Calculated properties

* ScYN$_{2}$ [#160]: GW (G0W0@PBE) calculated E$_{gap}$ 3.04 eV
* ScAl2N3 [I-4m2], on the lattice of GaAl2N3: r2SCAN effective mass of electrons 0.48 m₀
* K3Ba2Bi3 [Fmmm]: r2SCAN+rVV10 formation energy from the elements -0.77 eV/atom
* ZrO2 [P42/nmc], +3% uniaxial strain along [110], other dimensions held: mBJ effective mass of electrons 0.96 m₀
* Nb$_{2}$WHTe$_{6}$ [#8]: r2SCAN ρ$_{calc}$ 7.48 g/cm^3, E$_{coh}$ per atom 4.08 eV/atom, density of states at the Fermi energy 0.45 per eV per atom
* ReAlSi [#107]: r2SCAN+rVV10 magnetic moment 0.00 μ_B/atom
* In$_{7}$Ga$_{3}$Sn [#107]: r2SCAN average volume per atom 24.2 Å^3/atom
* KSrRu$_{4}$P$_{4}$ [#65]: r2SCAN ρ$_{calc}$ 5.74 g/cm^3, decomposition energy ΔE$_{d}$ (compound minus competing phases) 2 meV atom⁻¹, E$_{coh}$ per atom 5.03 eV/atom, density of states at the Fermi energy 0.31 per eV per atom
* Rb$_{2}$AgCrCl$_{6}$ [#164]: r2SCAN+U ρ$_{calc}$ 3.20 g/cm^3, decomposition energy ΔE$_{d}$ (compound minus competing phases) 9 meV atom⁻¹
* YPdH$_{3}$ [#63]: r2SCAN ρ$_{calc}$ 6.38 g/cm^3, E$_{coh}$ per atom 3.66 eV/atom, density of states at the Fermi energy 0.272 per eV per atom
* GeTa$_{2}$MoO$_{10}$ [#8]: r2SCAN ρ$_{calc}$ 4.87 g/cm^3, E$_{coh}$ per atom 6.34 eV/atom
* ordered Mg$_{0.25}$Hg$_{0.5}$Zn$_{0.25}$Te [#25]: PBE hole effective mass m$_{h}$* harmonically averaged over directions 0.114 m₀
* C15 SrIr$_{2}$, (001) in-plane biaxial strain of -1.5%: PBEsol average volume per atom 18.4 Å^3/atom
* Ti$_{2}$ZnGa [#123]: r2SCAN largest atom-resolved magnetic moment 0.87 μ_B, μ_0M_s 0.00 T, absolute DOS spin polarization at E$_{F}$ 0.0 %, energy gain of the FM state over the most stable alternative spin configuration -19 meV per magnetic atom
* LiCaBi [#62]: r2SCAN+rVV10 ρ$_{calc}$ 5.53 g/cm^3, decomposition energy ΔE$_{d}$ (compound minus competing phases) -85 meV atom⁻¹, E$_{coh}$ per atom 3.10 eV/atom
* α-lithium hexahydroaluminate: r2SCAN ρ$_{calc}$ 1.03 g/cm^3, decomposition energy ΔE$_{d}$ (compound minus competing phases) -22 meV atom⁻¹, E$_{coh}$ per atom 2.57 eV/atom; vs measured: density 1.02 g/cm³
* K$_{2}$Nb$_{4}$O$_{11}$ [#161], window: 120 400: r2SCAN (remark: with a line 84% as strong at 151 cm⁻¹) Raman shift of the strongest line from 120 to 400 cm⁻¹ 190 cm⁻¹
* SnS2 [Pc], temperature: 300, carriers: holes, doping: 19: strained cells' stresses (r2SCAN+rVV10) AMSET input longitudinal modulus 53 GPa
* Tl4CuO2I2 [Fmmm]: r2SCAN+rVV10 largest atom-resolved magnetic moment 0.56 μ_B, μ_0M_s 0.00 T, energy gain of the FM state over the most stable alternative spin configuration -16.4 meV per magnetic atom
* FePdSn$_{2}$O$_{6}$ [#65]: r2SCAN+U magnetic moment 0.00 μ_B/atom
* Ag$_{3}$NiSeF$_{3}$ [#173]: r2SCAN ρ$_{calc}$ 6.76 g/cm^3, decomposition energy ΔE$_{d}$ (compound minus competing phases) 11 meV atom⁻¹, E$_{coh}$ per atom 3.49 eV/atom
* Cu$_{2}$GeO$_{5}$ [#2]: r2SCAN+rVV10 formation energy from the elements -1.01 eV/atom
* Th3Zr2Pt5Sn5 [C2]: r2SCAN calculated E$_{gap}$ 0.94 eV
* hcp hafnium, P = 6 GPa: LDA DOS within ~0.2 eV of E$_{F}$ 0.791 states/eV per atom, mean magnitude of the group velocity on the Fermi surface 3.402 10⁵ m/s